DFT results

compound, space group, system, functional, remark, result, expt.
MgBe2ZnSe3S, "Cm, monoclinic", -, r2SCAN+D3(BJ)-ATM, -, average electronic part of the relative permittivity 5.295; directionally averaged long-wavelength refractive index 2.301, -
C16H22S8, "P-1, triclinic", -, r2SCAN+D3(BJ), doubtful, average electronic part of the relative permittivity 3.660; directionally averaged long-wavelength refractive index 1.913, -
Sr3CaS3O, "P4/mmm, tetragonal", -, SG4, -, average electronic part of the relative permittivity 4.881; directionally averaged long-wavelength refractive index 2.209; optical birefringence (extraordinary minus ordinary) 0.001, -
LaPtSbO6, "P312, trigonal", +1.6% biaxial strain in the (0001) plane, r2SCAN+D3(BJ)-ATM, -, average electronic part of the relative permittivity 4.607; directionally averaged long-wavelength refractive index 2.147; optical birefringence (extraordinary minus ordinary) -0.254, -
Rb4WO5, I4, -, PBEsol, -, average electronic part of the relative permittivity 3.100; directionally averaged long-wavelength refractive index 1.761; optical birefringence (extraordinary minus ordinary) -0.113, -
sphalerite ZnTe, -, -, PBEsol, doubtful, average electronic part of the relative permittivity 9.100; directionally averaged long-wavelength refractive index 3.017, "electronic permittivity = 7.28 (300 K), refractive index = 3.06 (cubic, point group -43m, single crystal, at 589 nm)"
Na3TaSSe3, "R3m, rhombohedral", on the lattice of Ag3TaSSe3, HLE16, -, average electronic part of the relative permittivity 2.817; directionally averaged long-wavelength refractive index 1.679; optical birefringence (extraordinary minus ordinary) -0.049, -
Li2BaI4, C2/m, -, PBEsol, -, average electronic part of the relative permittivity 3.465; directionally averaged long-wavelength refractive index 1.861, -
Sr2PbO4, Cmce, -, PBEsol, -, average electronic part of the relative permittivity 4.739; directionally averaged long-wavelength refractive index 2.177, -
CaTiF6, Fm-3m, +2% uniaxial strain along [110], N12, -, average electronic part of the relative permittivity 2.079; directionally averaged long-wavelength refractive index 1.442, -
YAgTeSe, "Cmm2, orthorhombic", -, r²SCAN, doubtful, average electronic part of the relative permittivity 8.937; directionally averaged long-wavelength refractive index 2.990, -
CaAl2Te2Se2, "Pnc2, orthorhombic", on the lattice of SrAl2Te2Se2, r²SCAN, -, average electronic part of the relative permittivity 5.746; directionally averaged long-wavelength refractive index 2.397, -
Y2TeSeF2, "C2/m, monoclinic", +1% biaxial strain in the (010) plane, r²SCAN, doubtful, average electronic part of the relative permittivity 5.771; directionally averaged long-wavelength refractive index 2.402, -
In2O3, "R-3, rhombohedral", +0.75% shear strain between [11-20] and [1-100], r2SCAN+D4, -, average electronic part of the relative permittivity 4.252; directionally averaged long-wavelength refractive index 2.062, "unstrained In2O3 (Ia-3): electronic permittivity = 4.5, refractive index = 2.043 (single crystal, at 800 nm)"
Ca2Mg2Se3S, "Amm2, orthorhombic", -, PBEsol, -, average electronic part of the relative permittivity 5.513; directionally averaged long-wavelength refractive index 2.348, -
Zn3In2Se6, "R3, rhombohedral", -, r²SCAN, -, average electronic part of the relative permittivity 6.628; directionally averaged long-wavelength refractive index 2.575, -